Task: estimate the DFT (r2SCAN) result for Sc2Rh4GeSi (space group Amm2).
Answer: electron occupation of the 3d subshell per scandium atom 1.8, centre of gravity of the occupied Sc 3d states with respect to the Fermi energy -2.41 eV, electron occupation of the 4d subshell per rhodium atom 8.4, centre of gravity of the occupied Rh 4d states with respect to the Fermi energy -2.76 eV, electron occupation of the 4s subshell per germanium atom 1.4 and centre of gravity of the occupied Ge 4s states with respect to the Fermi energy -9.53 eV

Task: estimate the DFT (r2SCAN) result for La3Ni2Ga4 (space group C2/m).
Answer: electron occupation of the 5d subshell per lanthanum atom 2.2, centre of gravity of the occupied La 5d states with respect to the Fermi energy -2.24 eV, electron occupation of the 4f subshell per lanthanum atom 0.2, centre of gravity of the occupied La 4f states with respect to the Fermi energy -1.23 eV, electron occupation of the 3d subshell per nickel atom 8.9 and centre of gravity of the occupied Ni 3d states with respect to the Fermi energy -1.56 eV

Task: estimate the DFT (r2SCAN) result for Zr2Fe3Al (space group R-3m).
Answer: electron occupation of the 4d subshell per zirconium atom 3.2, centre of gravity of the occupied Zr 4d states with respect to the Fermi energy -1.90 eV, electron occupation of the 3d subshell per iron atom 6.7, centre of gravity of the occupied Fe 3d states with respect to the Fermi energy -2.38 eV, electron occupation of the 3p subshell per aluminum atom 2.6 and centre of gravity of the occupied Al 3p states with respect to the Fermi energy -2.90 eV

Q: What does DFT (r2SCAN) give for plutonium(III) oxysulfide (space group #164)?
A: The electron occupation of the 3p subshell per sulfur atom is 4.5 and the barycentre of the filled part of the S 3p band referenced to the valence band edge E_v is -3.71 eV.

Q: What does DFT (r2SCAN) give for Ba2Pt4CuZn3 (space group P-4m2)?
A: The electron occupation of the 3d subshell per zinc atom is 10 and the centre of gravity of the occupied Zn 3d states with respect to the Fermi energy is -7.12 eV.

Q: What does DFT (r2SCAN) give for YPd2Bi (space group Fm-3m)?
A: The electron occupation of the 4d subshell per yttrium atom is 2.0, the centre of gravity of the occupied Y 4d states with respect to the Fermi energy is -2.97 eV, the electron occupation of the 4d subshell per palladium atom is 9.4, the centre of gravity of the occupied Pd 4d states with respect to the Fermi energy is -3.13 eV, the electron occupation of the 6s subshell per bismuth atom is 1.7 and the centre of gravity of the occupied Bi 6s states with respect to the Fermi energy is -11.50 eV.

Q: What does r²SCAN+U give for Fe2 Mn3 O8 (space group #31)?
A: The electron occupation of the 3d subshell per manganese atom is 4.9, the barycentre of the filled part of the Mn 3d band referenced to the valence band edge E_v is -4.82 eV, the electron occupation of the 3d subshell per iron atom is 5.7, the barycentre of the filled part of the Fe 3d band referenced to the valence band edge E_v is -6.43 eV, the electron occupation of the 2p subshell per oxygen atom is 5.1 and the barycentre of the filled part of the O 2p band referenced to the valence band edge E_v is -4.46 eV.

Q: What does r²SCAN+rVV10 give for Rb1 S2 Se1 Si1 Tl1 (space group #12)?
A: The electron occupation of the 4p subshell per selenium atom is 4.7, the barycentre of the filled part of the Se 4p band referenced to the valence band edge E_v is -1.69 eV, the electron occupation of the 3p subshell per sulfur atom is 4.7 and the barycentre of the filled part of the S 3p band referenced to the valence band edge E_v is -2.53 eV.

Task: estimate the DFT (r2SCAN) result for B1 La1 N2 (space group #167).
Answer: electron occupation of the 5d subshell per lanthanum atom 1.3, barycentre of the filled part of the La 5d band referenced to the valence band edge E_v -2.29 eV, electron occupation of the 4f subshell per lanthanum atom 0.2, barycentre of the filled part of the La 4f band referenced to the valence band edge E_v -1.54 eV, electron occupation of the 2p subshell per boron atom 1.2 and barycentre of the filled part of the B 2p band referenced to the valence band edge E_v -3.90 eV

Q: What does DFT (r2SCAN) give for Ca6AgIn3 (space group P21/m)?
A: The electron occupation of the 4d subshell per silver atom is 9.9, the centre of gravity of the occupied Ag 4d states with respect to the Fermi energy is -4.94 eV, the electron occupation of the 5s subshell per indium atom is 1.5, the centre of gravity of the occupied In 5s states with respect to the Fermi energy is -5.27 eV, the electron occupation of the 5p subshell per indium atom is 3.2 and the centre of gravity of the occupied In 5p states with respect to the Fermi energy is -1.43 eV.

Task: estimate the DFT (r2SCAN) result for Cu4 La3 Ru2 (space group #12).
Answer: electron occupation of the 5d subshell per lanthanum atom 2.2, centre of gravity of the occupied La 5d states with respect to the Fermi energy -2.32 eV, electron occupation of the 4f subshell per lanthanum atom 0.2, centre of gravity of the occupied La 4f states with respect to the Fermi energy -1.67 eV, electron occupation of the 4d subshell per ruthenium atom 7.6 and centre of gravity of the occupied Ru 4d states with respect to the Fermi energy -1.66 eV

Task: estimate the DFT (r2SCAN) result for Mg2 Nb1 Pd3 (space group #123).
Answer: electron occupation of the 4d subshell per niobium atom 4.2, centre of gravity of the occupied Nb 4d states with respect to the Fermi energy -2.21 eV, electron occupation of the 4d subshell per palladium atom 9.5 and centre of gravity of the occupied Pd 4d states with respect to the Fermi energy -3.51 eV

Task: estimate the DFT (r2SCAN) result for C2 Ta1 Ti2 (space group #15).
Answer: electron occupation of the 3d subshell per titanium atom 2.8, centre of gravity of the occupied Ti 3d states with respect to the Fermi energy -2.46 eV, electron occupation of the 5d subshell per tantalum atom 3.8, electron occupation of the 2p subshell per carbon atom 3.4 and centre of gravity of the occupied C 2p states with respect to the Fermi energy -3.91 eV

Q: What does DFT (r2SCAN) give for Ca4Ni2RhC5 (space group C2/m)?
A: The electron occupation of the 3d subshell per nickel atom is 8.8, the centre of gravity of the occupied Ni 3d states with respect to the Fermi energy is -1.95 eV, the electron occupation of the 4d subshell per rhodium atom is 8.2, the centre of gravity of the occupied Rh 4d states with respect to the Fermi energy is -2.28 eV, the electron occupation of the 2p subshell per carbon atom is 3.5 and the centre of gravity of the occupied C 2p states with respect to the Fermi energy is -4.58 eV.

Task: estimate the DFT (r2SCAN) result for Ir1 Li2 Mg2 Ni1 Sn2 (space group #115).
Answer: electron occupation of the 5p subshell per tin atom 3.6 and centre of gravity of the occupied Sn 5p states with respect to the Fermi energy -3.30 eV

Q: What does DFT (r2SCAN) give for Au1 La2 Pd4 Zn3 (space group #115)?
A: The electron occupation of the 5d subshell per lanthanum atom is 2.1, the centre of gravity of the occupied La 5d states with respect to the Fermi energy is -2.60 eV, the electron occupation of the 4f subshell per lanthanum atom is 0.2, the centre of gravity of the occupied La 4f states with respect to the Fermi energy is -2.09 eV, the electron occupation of the 4d subshell per palladium atom is 9.4 and the centre of gravity of the occupied Pd 4d states with respect to the Fermi energy is -3.13 eV.

Q: What does r²SCAN+rVV10 give for Co2 Cs2 Pt1 Se4 (space group #69)?
A: The electron occupation of the 5p subshell per cesium atom is 6.0, the barycentre of the filled part of the Cs 5p band referenced to the valence band edge E_v is -9.20 eV, the electron occupation of the 3d subshell per cobalt atom is 7.7, the barycentre of the filled part of the Co 3d band referenced to the valence band edge E_v is -1.76 eV, the electron occupation of the 5d subshell per platinum atom is 8.8 and the barycentre of the filled part of the Pt 5d band referenced to the valence band edge E_v is -3.17 eV.

Task: estimate the DFT (r2SCAN) result for As1 C1 Cr2 (space group #166).
Answer: electron occupation of the 3d subshell per chromium atom 5.0, centre of gravity of the occupied Cr 3d states with respect to the Fermi energy -2.63 eV, electron occupation of the 2p subshell per carbon atom 3.4, centre of gravity of the occupied C 2p states with respect to the Fermi energy -4.23 eV, electron occupation of the 4s subshell per arsenic atom 1.6 and centre of gravity of the occupied As 4s states with respect to the Fermi energy -11.46 eV

Q: What does DFT (r2SCAN) give for As1 Rh1 Zr2 (space group #11)?
A: The electron occupation of the 4p subshell per arsenic atom is 3.8 and the centre of gravity of the occupied As 4p states with respect to the Fermi energy is -4.04 eV.

Q: What does r²SCAN+U give for In1 O8 V3 (space group #1)?
A: The electron occupation of the 5s subshell per indium atom is 0.5, the barycentre of the filled part of the In 5s band referenced to the valence band edge E_v is -6.97 eV, the electron occupation of the 5p subshell per indium atom is 0.6, the barycentre of the filled part of the In 5p band referenced to the valence band edge E_v is -5.37 eV, the electron occupation of the 3d subshell per vanadium atom is 2.9 and the barycentre of the filled part of the V 3d band referenced to the valence band edge E_v is -4.14 eV.

Q: What does DFT (r2SCAN) give for Au4 Ca2 Si3 Zn1 (space group #115)?
A: The electron occupation of the 5d subshell per gold atom is 9.6, the centre of gravity of the occupied Au 5d states with respect to the Fermi energy is -5.59 eV, the electron occupation of the 3d subshell per zinc atom is 10, the centre of gravity of the occupied Zn 3d states with respect to the Fermi energy is -7.72 eV, the electron occupation of the 3p subshell per silicon atom is 3.5 and the centre of gravity of the occupied Si 3p states with respect to the Fermi energy is -3.54 eV.

Q: What does r²SCAN+rVV10 give for Ce1 Cl3 F1 (space group #12)?
A: The electron occupation of the 2p subshell per fluorine atom is 5.4 and the barycentre of the filled part of the F 2p band referenced to the valence band edge E_v is -3.79 eV.

Q: What does DFT (r2SCAN) give for Cu2 Sn1 Ti1 (space group #123)?
A: The electron occupation of the 5p subshell per tin atom is 3.2 and the centre of gravity of the occupied Sn 5p states with respect to the Fermi energy is -3.55 eV.

Task: estimate the r²SCAN+U result for NiSc2B4O10 (space group P21/c).
Answer: electron occupation of the 3d subshell per nickel atom 8.2, barycentre of the filled part of the Ni 3d band referenced to the valence band edge E_v -2.63 eV, electron occupation of the 3d subshell per scandium atom 1.1, barycentre of the filled part of the Sc 3d band referenced to the valence band edge E_v -3.44 eV, electron occupation of the 2p subshell per boron atom 1.0 and barycentre of the filled part of the B 2p band referenced to the valence band edge E_v -6.16 eV

Q: What does r²SCAN+rVV10 give for Ag1 Cl8 Li2 Pa1 (space group #2)?
A: The electron occupation of the 4d subshell per silver atom is 9.9, the barycentre of the filled part of the Ag 4d band referenced to the valence band edge E_v is -1.78 eV, the electron occupation of the 6d subshell per protactinium atom is 2.5, the electron occupation of the 5f subshell per protactinium atom is 1.6, the barycentre of the filled part of the Pa 5f band referenced to the valence band edge E_v is -2.81 eV and the electron occupation of the 3p subshell per chlorine atom is 5.4.

Task: estimate the DFT (r2SCAN) result for Ir1 Ni2 (space group #8).
Answer: electron occupation of the 3d subshell per nickel atom 8.7, centre of gravity of the occupied Ni 3d states with respect to the Fermi energy -2.27 eV, electron occupation of the 5d subshell per iridium atom 8.0 and centre of gravity of the occupied Ir 5d states with respect to the Fermi energy -3.79 eV

Q: What does r²SCAN+rVV10 give for Li1 Pb2 Te4 Y1 (space group #10)?
A: The electron occupation of the 5p subshell per tellurium atom is 4.6 and the barycentre of the filled part of the Te 5p band referenced to the valence band edge E_v is -2.43 eV.

Task: estimate the DFT (r2SCAN) result for Ni6 P1 Si2 (space group #189).
Answer: electron occupation of the 3d subshell per nickel atom 8.9, centre of gravity of the occupied Ni 3d states with respect to the Fermi energy -2.80 eV, electron occupation of the 3p subshell per silicon atom 3.1, centre of gravity of the occupied Si 3p states with respect to the Fermi energy -5.08 eV, electron occupation of the 3p subshell per phosphorus atom 3.8 and centre of gravity of the occupied P 3p states with respect to the Fermi energy -6.56 eV

Q: What does r²SCAN+rVV10 give for Bi1 Cl6 In2 Li1 (space group #14)?
A: The electron occupation of the 6s subshell per bismuth atom is 2.0, the barycentre of the filled part of the Bi 6s band referenced to the valence band edge E_v is -9.58 eV, the electron occupation of the 6p subshell per bismuth atom is 1.8, the electron occupation of the 5s subshell per indium atom is 2.0, the barycentre of the filled part of the In 5s band referenced to the valence band edge E_v is -1.80 eV and the electron occupation of the 5p subshell per indium atom is 0.7.

Task: estimate the r²SCAN+U result for Br5 K2 Pu1 (space group #62).
Answer: electron occupation of the 3p subshell per potassium atom 6.0, barycentre of the filled part of the K 3p band referenced to the valence band edge E_v -12.53 eV, electron occupation of the 6d subshell per plutonium atom 1.9, electron occupation of the 5f subshell per plutonium atom 5.2, barycentre of the filled part of the Pu 5f band referenced to the valence band edge E_v -0.64 eV and electron occupation of the 4p subshell per bromine atom 5.5

Q: What does r²SCAN+U give for Ag1 Fe1 O8 Se2 (space group #12)?
A: The electron occupation of the 4d subshell per silver atom is 9.9, the barycentre of the filled part of the Ag 4d band referenced to the valence band edge E_v is -0.93 eV, the electron occupation of the 3d subshell per iron atom is 5.6, the barycentre of the filled part of the Fe 3d band referenced to the valence band edge E_v is -6.94 eV, the electron occupation of the 4p subshell per selenium atom is 1.4 and the barycentre of the filled part of the Se 4p band referenced to the valence band edge E_v is -6.72 eV.

Task: estimate the DFT (r2SCAN) result for Ca3Cu6As5 (space group Pmmn).
Answer: electron occupation of the 3d subshell per copper atom 9.8, centre of gravity of the occupied Cu 3d states with respect to the Fermi energy -3.20 eV, electron occupation of the 4s subshell per arsenic atom 1.7, centre of gravity of the occupied As 4s states with respect to the Fermi energy -11.31 eV, electron occupation of the 4p subshell per arsenic atom 4.4 and centre of gravity of the occupied As 4p states with respect to the Fermi energy -3.35 eV